First-principles data

rock-salt ZnTe / PET-OMat-S (machine-learned potential) / volume of the unit cell 193.5 Å³ / number of formula units Z 4
Au₂CdSiSe₄ in #82 / PET-MAD-S 1.6 (machine-learned potential) / cell volume V 402.0 Å³ / number of atoms in the cell 16
Bi₂MgSnO₆ in #123 / DFT-PBEsol / volume of the unit cell 125.3 Å³ / number of atoms in the cell 10 / volume per atom 12.53 Å³
SbNO₂H₆ in #65 / r²SCAN+D3(BJ) (remark: doubtful) / conventional cell volume 204.0 Å³ / number of atoms in the cell 20 / volume per atom 10.20 Å³
CsKNaAs in #164 / MACE-MPA-0 (machine-learned potential) / unit cell volume 306.5 Å³ / number of atoms in the cell 8
NbCoAu in Cmcm / DFT-r2SCAN / unit cell volume 184.6 Å³ / number of formula units Z 4
ordered ZnS₀.₈₇₅Se₀.₁₂₅ in #156 / PET-OMAD-S (machine-learned potential) / unit-cell volume 313.6 Å³ / number of atoms in the cell 16 / volume per atom 19.60 Å³
Nb4NiPt in P2/m / optPBE-vdW / unit cell volume (6 atoms) 98.94 Å³ / volume per atom 16.49 Å³
MoBr₃ in #167 / DFT-HSE06 (remark: not the ground state) / volume of the conventional unit cell (hexagonal axes) 652.0 Å³ / number of atoms in the cell 24
AuZn₅ in #189 / DFT (LDA) / unit cell volume (Z = 1) 83.05 Å³ / volume per atom 13.84 Å³
ordered CaMg₁.₅Zn₀.₅ in #194 / MACE-MPA-0 (machine-learned potential) / cell volume 313.1 Å³ / number of atoms in the cell 12
Mg₆Zn₂Se₅STe₂ in #42 / DFT-HSE06 / unit cell volume 1699 Å³ / number of formula units Z 4 / volume per atom 26.55 Å³
PdIn₂ in #129 / DFT-r2SCAN / unit cell volume 126.6 Å³ / number of formula units Z 2
CdZn₃Hg₂S₅Se in #8 / DFT-HSE06 / unit-cell volume 556.9 Å³ / number of atoms in the cell 24 / volume per atom 23.20 Å³
Na₂CaSbH in #123 / DFT-HSE06 / volume of the conventional unit cell 108.6 Å³ / number of atoms in the cell 5
NaMg₂TiF₈ in #65 / r²SCAN+U / cell volume V 285.6 Å³ / number of formula units Z 2
RuPt in #123 / PET-OMat-S (machine-learned potential) / volume of the unit cell (Z = 1) 29.29 Å³
NaBiS2 in Fdd2 / DFT-PBE / unit cell volume (32 atoms) 784.9 Å³
CaPdF₄ in #140 / r²SCAN+rVV10 / unit cell volume 317.0 Å³ / number of formula units Z 4 / volume per atom 13.21 Å³
NaScF₄ in #141 / DFT-r2SCAN / volume of the unit cell 272.9 Å³ / number of formula units Z 4 / volume per atom 11.37 Å³
VCu₂ in #63 / MACE-MPA-0 (machine-learned potential) / cell volume 150.0 Å³ / number of formula units Z 4
BaHfPCl in #160 / PW91 / unit-cell volume (hexagonal axes, 12 atoms) 305.7 Å³
V₄Fe₂NiPtSn₄ in #82 / MACE-MPA-0 (machine-learned potential) / unit cell volume 417.2 Å³ / number of formula units Z 2
Pt2CuZn in Fm-3m / MACE-MPA-0 (machine-learned potential) / cell volume V 226.0 Å³ / number of atoms in the cell 16
SnGe2TiO8 in Cmm2 / DFT-PBEsol / unit-cell volume (24 atoms) 248.5 Å³
ScVO₂(SeO₃)₂ in #14 / DFT-HSE06 / volume of the conventional unit cell 715.7 Å³ / number of formula units Z 4
MgCu₂₆ in #225 / DFT-r2SCAN / conventional cell volume (108 atoms) 1255 Å³
BaNbF₆ in #225 / SOGGA / volume of the unit cell 744.2 Å³ / number of atoms in the cell 32
Pb₃CdSeTe₃ in #38 / DFT-HSE06 / cell volume V (16 atoms) 514.1 Å³
GaAlSb₂ in #160 / DFT (LDA) / unit-cell volume (hexagonal axes) 337.1 Å³ / number of formula units Z 3 / volume per atom 28.09 Å³
Rb₂PbCl₄ in #12 / DFT-HSE06 (remark: doubtful: it relaxed to a cell whose proportions differ from the given one's by over 8%) / cell volume (Z = 2) 482.1 Å³ / volume per atom 34.44 Å³
Ti₂NbCo₆Ga₃ in #71 / MACE-MPA-0 (machine-learned potential) / volume of the unit cell 302.5 Å³ / number of formula units Z 2 / volume per atom 12.60 Å³